First-principles data

| Crystal | Symmetry | Method | Highest polar longitudinal optical phonon frequency [cm^-1] |
|---|---|---|---|
| La3ZnAlS7 | P6_3 | r²SCAN | 487 |
| BaB$_{12}$H$_{12}$ | P31c, No. 159 | r²SCAN | 2594 |
| ZnMnS$_2$ | P3m1, No. 156 | r2SCAN and HSE06 | 348 |
| YAgHfS$_4$ | Imma, No. 74 | r²SCAN | 341 |
| Ba$_3$CaRhO$_6$ | R-3c, No. 167 | PBEsol+U | 559 |
| SnGeSi$_2$ | I-42d, No. 122 | r²SCAN | 394 |
| LiMnBO3 | P-6 | r2SCAN+U and HSE06 | 1379 |
| alpha-Li$_3$AlH$_6$ | - | r²SCAN | 1574 |
| Mg5(BO3)3F | Pnma | r²SCAN | 1423 |
| GeTa$_2$O$_6$ | Cc, No. 9 | r²SCAN | 944 |
| CaMnSnO$_4$ | Imma, No. 74 | r2SCAN+U and HSE06 | 676 |
| ZnSn$_2$F$_6$ | P2$_1$/c, No. 14 | r²SCAN | 487 |
| Cu$_2$HfSe$_3$ | C2/m, No. 12 | r²SCAN | 249 |
| AgZn(SO$_4$)$_2$ | C2/m, No. 12 | PBEsol+U | 1189 |
| Sr$_4$Al$_6$O$_{12}$Te sodalite | - | r²SCAN | 937 |
| Gd$_3$(BO$_3$)$_2$F$_3$ | C2/c, No. 15 | r2SCAN and HSE06 | 1402 |